Hf<sub>2</sub>ZrBi in P4/mmm, #123
functional: r2SCAN
mean interband ε2 from 800 to 2500 nm: 22

Li2BeSiO4 in Pc, at 600 K
functional: r2SCAN
median free path (heat carriers): 31 nm
median speed (heat carriers): 4.9 km/s
median lifetime (heat carriers): 5.5 ps

silver zirconium phosphate (AgZr<sub>2</sub>(PO<sub>4</sub>)<sub>3</sub>) in R-3c, #167
functional: r2SCAN
strongest Raman line: 1026 cm-1
strongest Raman line percent of area: 23
strongest Raman line efficiency: 74 ×10⁻⁹ per cm per sr
total Raman efficiency: 330 ×10⁻⁹ per cm per sr
mean electronic permittivity: 3.03

ordered CuGaSe<sub>1.5</sub>S<sub>0.5</sub> in C2, #5
functional: LDA
volume: 20.2 Å³/atom